Calculated properties

hybrid DFT (HSE06) predicts that AlO3Si (space group P-31m) (uniaxially strained by +2% along [1-100]) has a cell length a of 4.773 angstrom, a c lattice constant of 5.566 angstrom, a ρ of 3.156 g/cm^3, a mean distance to the closest neighbouring atom of 1.707 angstrom, a shortest center-to-vertex distance in the Si coordination polyhedron of 1.659 angstrom and a maximum distance from Si to its first-shell neighbors of 1.666 angstrom.
hybrid DFT (HSE06) gives CaO2SSn (space group P4mm) a calculated direct band gap of 1.90 eV, a calculated band gap with SOC of 1.81 eV and a calculated SOC-corrected minimum direct gap of 1.87 eV.
r2SCAN+U predicts that AgCu3F6 (space group C2/m) has a formation energy of -1.60 eV/atom.
DFT (r2SCAN) gives VWB2 (space group Amm2) a V 3d PDOS at EF (states/eV/V atom) of 0.98, a W 5d PDOS at EF (states/eV/W atom) of 0.51 and a B 2p PDOS at EF (states/eV/B atom) of 0.076.
DFT (r2SCAN) predicts that AsCu2LaSb (space group P4/nmm) has a shortest Cu–As bond length of 2.48 angstrom, a shortest Cu–Sb bond length of 2.56 angstrom and a shortest La–As bond length of 3.24 angstrom.
DFT (r2SCAN) gives RhTe2Y6 (space group P31m) a cell length a of 8.370 angstrom and a c lattice constant of 4.009 angstrom.
r2SCAN+rVV10 gives Nb7Se12 (space group C2/m) a V/N of 21.4 Å³ per atom.
r2SCAN+rVV10 gives Cs3RbNp2Se6 (space group C2/m) a V/N of 35.3 Å³ per atom.
DFT-LDA gives AlAs4BGa2 (space group P-42m) a stiffness matrix element C13 of 63.05 GPa, a stiffness matrix element C33 of 131.1 GPa, a stiffness matrix element C44 of 65.83 GPa, a polycrystalline Poisson's ratio ν (Hill average) of 0.251, a calculated Vickers hardness (empirical relation) of 7.935 GPa and a vL (polycrystal) of 5.628 km/s.
hybrid DFT (HSE06) gives BaSrVS4 (space group P21/m) an ε_inf of 5.19, a RI of 2.28, a n_max − n_min of 0.191, a normal-incidence reflectance below the band gap of 0.152 and an electronic contribution to the polarizability of 25.2 Å³ per formula unit.
DFT (r2SCAN) predicts that K2ZnF4 (space group I4/mmm) has an electron band mass of 0.53 mₑ.
hybrid DFT (HSE06) predicts that O3Y2Zr (space group I4/mmm) (remark: without LO-TO splitting) has a highest-frequency Γ mode without LO–TO splitting of 475 cm-1.
DFT (r2SCAN) predicts that AlO3Sc perovskite has an electronic contribution to the dielectric constant from r2SCAN of 4.11.
r2SCAN with HSE06 band edges predicts that the nitrogen self-interstitial in CaMg2N2 (space group P-3m1) (growth conditions most conducive to defect formation) has a formation energy (charge +3, Fermi level at VBM) of 1.88 eV, a formation energy (charge +2, Fermi level at VBM) of 1.66 eV, a formation energy (charge +1, Fermi level at VBM) of 1.81 eV, a formation energy (charge 0, Fermi level at VBM) of 3.25 eV, a formation energy (charge -1, Fermi level at VBM) of 5.12 eV and a formation energy (charge -2, Fermi level at VBM) of 8.94 eV.
r2SCAN+U predicts that Ni2O16P5 (space group P2/c) has a compressional wave velocity of 5.32 km/s, a S-wave velocity VS of 3.12 km/s, a Debye-averaged speed of sound of 3.46 km/s, a Debye temp. of 440 K and a minimum lattice thermal conductivity κ_min of 1.2 W/mK.
DFT (r2SCAN) predicts that TaCoZn2 (space group P4mm) has a V/N of 14.1 Å³ per atom.